Simulation summary

[revTPSS] cubic barium disilicide (P4132): unit-cell volume = 300.6 Å³, number of atoms in the cell = 12, volume per atom = 25.05 Å³
[r2SCAN meta-GGA] orthorhombic TiMoRuPt (Ama2): conventional cell volume = 241.1 Å³, number of atoms in the cell = 16, volume per atom = 15.07 Å³